Ba3SnSiS7 (P63); DFT-r2SCAN; calculated band gap: 2.23 eV
trigonal As1 Ga2 Sb1(11-20) (P3m1, no. 156), 4.2 Å thick layer; HSE06+D4; calculated band gap: 2.16 eV [observed: bulk GaAs0.5Sb0.5 (alloy, F-43m): band gap = 0.81 eV]
rhombohedral Cd2 Ge1 O6 Sn1 (R3, no. 146); PBE0; calculated band gap: 3.23 eV
CsLaMo2O8 (P4/nnc); DFT-HSE06; calculated band gap: 5.38 eV